DFT results

Crystal  Space group  System  Method  Remark  Result  experimental value
Al4SnSe7  Pc  interstitial Al  r²SCAN+rVV10 with HSE06 band edges  further charges may be stable  zero-phonon line energy E$_{ZPL}$ for capture of an electron by the defect with charge +2 2.17 eV; relaxation energy E$_{rel}$ (electron capture, initial charge +2) 0.58 eV; average vibrational quantum for electron capture by a centre of charge +2 25 meV; classical barrier for electron capture by multiphonon emission at a center of charge +2 1.10 eV; emission peak energy for radiative electron capture in charge state +2 1.60 eV; photoluminescence linewidth at 300 K for recombination of a conduction-band electron with the defect in charge state +2 0.42 eV  -
ScHf$_{2}$Zn  I4/mmm, tetragonal  -  r2SCAN  -  inverse volume compressibility 93.9 GPa  -
calcium magnesium orthosilicate olivine  -  In substitutional on Mg  the study of a defect in HSE06 (with r²SCAN's lattice and size correction)  -  depth of the defect donor level from the conduction band edge (HSE06 hybrid functional) 1.50 eV; HSE06 acceptor ionisation energy of the defect, measured from the top of the valence band 5.03 eV; HSE06 depth of the defect's deepest level from the nearer band edge 1.50 eV  -
HgS (mercury(II) sulfide)  Fddd, orthorhombic  -  HSE06  -  computed minimum vertical gap between the valence and conduction bands 1.25 eV; computed E$_{gap}$ with SO coupling 1.25 eV; computed direct gap E$_{g}$,dir with spin-orbit coupling included 1.25 eV  HgS (P3121): band gap = 2.0 eV (red form); HgS (cinnabar (alpha), P3121): band gap = 2.1 eV (direct)
MgCoFe4O8  R3m  -  r²SCAN+U and HSE06  -  ν of the strongest IR band 331 cm-1; integrated intensity of the strongest infrared absorption band 3241 km/mol; total intensity of the IR-active modes 11512 km/mol; wavenumber of the highest-lying longitudinal polar phonon 683 cm-1  -
MnAl  P4/nmm  -  r2SCAN  -  electric field gradient (EFG) V$_{zz}$ at manganese nuclei 1.00 ×10²¹ V/m²; asymmetry parameter η of the Mn EFG tensor 0.62; magnitude of the Mn quadrupole coupling constant 7.99 MHz; highest pure quadrupole resonance frequency of manganese 2.25 MHz; electric field gradient (EFG) V$_{zz}$ at aluminum nuclei -1.40 ×10²¹ V/m²; asymmetry parameter η of the Al EFG tensor 0.15  -
Cs$_{2}$KRhF$_{6}$  Fm$\bar{3}$m, cubic  hole transport  r²SCAN+SOC  The holes are so heavy that they may hop rather than move in bands, which the calculation assumes  Seebeck coefficient α for a doping density of 1e+18/cm³ at 900 K 882 uV/K; Seebeck coefficient α for a doping density of 1e+19/cm³ at 900 K 684 uV/K; Seebeck coefficient α for a doping density of 1e+20/cm³ at 900 K 485 uV/K; Seebeck coefficient α for a doping density of 1e+21/cm³ at 900 K 288 uV/K  -
Y$_{3}$VPt$_{12}$  P4/mmm, tetragonal  -  r²SCAN+SOC  -  MAE per unit volume 2.03 MJ/m³; MAE 3.4 meV per magnetic atom  -
MgNi2(SeO3)2Cl2  C2/m  -  r²SCAN+U shifted to the HSE06 gap  -  refractive index (589 nm, 13° from c) 1.90; refractive index along the b axis at 589 nm 1.92; index of refraction at 15° to the a-axis for a wavelength of 589 nm 2.00  -
Cu$_{3}$BiTe$_{4}$  P$\bar{4}$3m, cubic  -  LDA  -  DOS near E$_{F}$ (about ±0.2 eV) 0.570 states/eV per atom  -
Pb$_{2}$Y$_{3}$SbTe$_{8}$  C2/m, monoclinic  -  r²SCAN+rVV10  -  magnetic moment per atom 0.00 Bohr magnetons per atom  -
SrIn  Fdd2, orthorhombic  conduction electrons  r²SCAN+SOC  The undoped crystal's own electrons and holes change the coefficient by 10 μV/K or more up to 10²⁰ per cm³ at 300 K, up to 10²⁰ at 600 K and up to 10²¹ at 900 K, and the second set's often at heavier doping and lower temperature too. Those values hang on the overlap, and on giving electrons and holes the same relaxation time. r2SCAN can close a real gap. HSE06 gives these bands no gap  largest ratio of power factor to scattering time at 300 K 15 ×10¹⁰ W/(m K² s); largest ratio of power factor to scattering time at 600 K 36 ×10¹⁰ W/(m K² s); largest ratio of power factor to scattering time at 900 K 43 ×10¹⁰ W/(m K² s)  -
BaNiTeO$_{6}$  P312, trigonal  evaluated at temperature T = 300 K  r²SCAN+U  -  frequency below which phonons contribute 50% of κ$_{L}$ 76 cm-1; frequency below which phonons contribute 90% of κ$_{L}$ 227 cm-1  -
Ba$_{2}$Zn$_{3}$Al$_{4}$Ge  P$\bar{4}$m2, tetragonal  -  r2SCAN  -  Ge 4s PDOS per atom integrated over occupied states 1.4; E$_{F}$-referenced center of mass of the occupied Ge 4s partial DOS -8.59 eV; Ge 4p PDOS per atom integrated over occupied states 3.2; E$_{F}$-referenced center of mass of the occupied Ge 4p partial DOS -3.18 eV  -
VWRhPt  Pmmm  +4.5% shear strain between [100] and [001]  LDA  -  DOS near E$_{F}$ (about ±0.2 eV) 0.575 states/eV per atom; average Fermi velocity 5.604 10⁵ m/s  -
HgTe (mercury(II) telluride)  Pnma, orthorhombic  -  r²SCAN+rVV10  -  formation energy per atom -0.09 eV atom⁻¹  HgTe (F-43m): formation enthalpy = -7.6 kcal/mol (298 K)
CoPt$_{5}$  P4/mmm, tetragonal  -  r2SCAN  -  color coordinate L* 88; CIELAB a* 1; b* coordinate in CIELAB colour space 3; CIELAB chroma 3  -
Ir$_{3}$AgCu$_{4}$  Cm, monoclinic  ε$_{biax}$ = +1% in the (001) plane  r2SCAN  -  volume per atom 13.6 Å³/atom  -
AuIn2  P63/mmc  -  PBEsol  -  DOS near E$_{F}$ (about ±0.4 eV) 0.346 states/eV per atom  -
tetragonal silver indium sulfide (101) covered by orthorhombic Cu$_{2}$SnTe$_{3}$(010)  -  -  r²SCAN+rVV10  this method failed a lab check: work of separation  work of separation W$_{sep}$ 0.388 J m-2  -
ordered NiGa$_{0.5}$Al$_{0.5}$  P4/mmm, tetragonal  -  r2SCAN  -  Al 3p PDOS per atom integrated over occupied states 2.4; E$_{F}$-referenced center of mass of the occupied Al 3p partial DOS -4.67 eV  -
C14H16CuN6S2  Cmc21  -  r²SCAN+rVV10  -  copper site moment 0.65 μB  -
open-framework elemental silicon (Si24)  -  hole transport  HSE06+SOC  -  Seebeck coefficient α for a doping density of 1e+18/cm³ at 300 K 396 uV/K; Seebeck coefficient α for a doping density of 1e+19/cm³ at 300 K 206 uV/K; Seebeck coefficient α for a doping density of 1e+20/cm³ at 300 K 64 uV/K  -
BaSi$_{6}$N$_{8}$  Imm2, orthorhombic  hole transport  HSE06+SOC  -  largest ratio of power factor to scattering time at 300 K 19 ×10¹⁰ W/(m K² s); largest ratio of power factor to scattering time at 600 K 34 ×10¹⁰ W/(m K² s); largest ratio of power factor to scattering time at 900 K 39 ×10¹⁰ W/(m K² s)  -